Calculated properties

crystal; space group; case; functional; result; lab value
TcH2Br6; C2/c; -; r2SCAN+rVV10; "electron mass (at 2° from c) 11 m_e; electron mass (along b) 41 m_e"; -
hexagonal iron borate (FeBO3); P63/mmc; -; HSE; sizes of the largest moments within atomic spheres (Fe) 4.08 μB; FeBO3 (R-3c): ordered moment 4.7 μB (for Fe, 77 K)
rhombohedral intermetallic SrNi2Al; R-3m; -; PET-OMat-S (machine-learned potential); lowest optical phonon at the zone centre (negative if imaginary) 77.67 cm⁻¹; -
tetragonal strontium lanthanum tin oxide Sr2La4Sn3O2; I4/mmm; -; r²SCAN; "shear modulus 28.8 GPa; Young's modulus 73.3 GPa; Poisson ratio 0.27; density 5.62 g/cm³; hydrostatic bulk modulus 52.8 GPa; universal anisotropy index 0.34"; -
rhodplumsite (Rh3Pb2S2); -; -; r²SCAN; states at the Fermi level 0.50 per eV per atom; -
rhombohedral intermetallic Ta2V3Nb; R-3m; -; GGA-PBEsol; resistivity at 300 K 55.9 μΩ cm; -
trigonal LaCrSeO6; P-31c; -; r2SCAN+U; "elastic constant (C11) 279 GPa; elastic constant (C12) 133 GPa; elastic constant (C13) 99.4 GPa; elastic constant (C33) 209 GPa; elastic constant (C44) 62.0 GPa; elastic constant (C15) 29.4 GPa"; -
tetragonal intermetallic LaRuAl5; P4/mmm; -; r²SCAN; "absorption of a small sphere in water (400 to 700 nm) 16 μm²/μm³; absorption of a small sphere in water (700 to 1350 nm) 6.5 μm²/μm³"; -
orthorhombic Cs7SbTe2; Immm; -; HSE; theoretical band gap 0.99 eV; -
tetragonal Li6Cu5AuAs2OCl2; P4/mmm; -; SCAN; bulk modulus 53 GPa; -
tetragonal intermetallic Ni6IrPd; P4/mmm; -; r²SCAN; "mean Bader basin volume (Ni) 10.5 Å³; mean Bader basin volume (Ir) 16.1 Å³; mean Bader basin volume (Pd) 14.8 Å³"; -
monoclinic thallium protactinium plutonium telluride Tl3PaPu2Te6; C2/m; -; r2SCAN+rVV10; magnetic moment 0.00 μB/atom; -
cubic intermetallic CrMnRhGa; F-43m; -; r²SCAN; volume 13.8 Å³/atom; -
orthorhombic strontium nitride SrN6; Fddd; at 7.5 GPa; AM05; lowest optical phonon at the zone centre (negative if imaginary) -55.86 cm⁻¹; -
trigonal palladium thiophosphate (Pd3P2S8); P-3m1; Cu_i, in the growth that favours it most; r2SCAN+rVV10 with HSE06 band edges; "formation energy with Fermi level at valence band top (charge +1) -0.40 eV; formation energy with Fermi level at valence band top (charge 0) 1.58 eV; formation energy with Fermi level at valence band top (charge -1) 4.99 eV; formation energy with Fermi level at valence band top (charge -2) 7.44 eV"; -
trigonal cesium rubidium zirconium chloride CsRbZrCl6; P-31c; -; r2SCAN+rVV10 shifted to the HSE06 gap; "refractive index at long wavelengths 1.67; electronic permittivity 2.77; refractive index at 589 nm 1.70; birefringence at long wavelengths 0.012; birefringence at 589 nm 0.011; Abbe number 29"; -
triclinic C12H12CuN8; P-1; -; r2SCAN+rVV10; "hole mass (at 20° from a) 6.1 m_e; hole mass (at 10° from [101]) 14 m_e; hole mass (at 12° from the normal to the ac plane) 42 m_e"; -
tetragonal FrIF4; I4/mcm; -; r²SCAN; "electrons per atom (filled shells, I 5p) 3.0; band centre from the valence band top (filled shells, I 5p) -3.08 eV; electrons per atom (filled shells, F 2p) 5.5; band centre from the valence band top (filled shells, F 2p) -3.55 eV"; -
tetragonal Sr2Fe2OS2Cl2; I4/mmm; -; MACE-MPA-0 (machine-learned potential); lowest optical phonon at the zone centre (negative if imaginary) -64.79 cm⁻¹; -
ZrCo7; Fm-3m; on the lattice of ZrIr7; OFR2; "density of states within about 0.2 eV of the Fermi level 0.634 states/eV per atom; spin polarisation near the Fermi level -60.44 %; largest spin moment on one atom 1.999 μB"; -
stannite Cu2CdSnTe4(101) grown on tetragonal ZrO2(101); -; -; r2SCAN+rVV10 with HSE06 band edges; "valence offset (film less substrate) 4.00 eV; conduction offset (film less substrate) -1.18 eV"; -
trigonal tantalum vanadium oxide Ta2VO6; P-31m; -; r2SCAN+U shifted to the HSE06 gap; "theoretical onset above band gap 0.00 eV; onset of direct absorption at 10 per μm 2.51 eV; direct absorption at 589 nm 0.00 per μm; efficiency of an ideal solar cell 0.5 μm thick by direct absorption 13.2 %"; -
cubic lanthanum magnesium phosphide La6Mg23P; Fm-3m; -; r²SCAN; "mean Bader charge (La) 1.14 e; mean Bader charge (Mg) -0.22 e; mean Bader charge (P) -1.90 e"; -
BaCu2HfS4; I222; +2.4% uniaxial strain along [100]; PET-OMat-S (machine-learned potential); "energy relative to the unstrained cell 2.569 meV/atom; uniaxial stress, positive in tension 1.388 GPa"; -